First-principles data

HfTi₅N₅ (No. 12) | DFT (r2SCAN) | density of electronic states at εF: 0.50 per eV per atom